Computed values

Cu5SbSiS7 (P1) | r²SCAN | volume of the conventional unit cell: 260.4 Å³ | number of atoms in the cell: 14 | volume per atom: 18.60 Å³
BeIn2SiN4 (I-42m) | SevenNet-0 (machine-learned potential) | conventional cell volume (Z = 2): 192.5 Å³
barium zirconium titanium oxide Ba2ZrTiO6 (Fm-3m, #225) | PET-MAD-S 1.6 (machine-learned potential) | volume of the unit cell: 549.1 Å³ | number of formula units Z: 4
La3Sb2Te (P-3m1, #164) | GGA-PBEsol | cell volume V (Z = 1): 199.9 Å³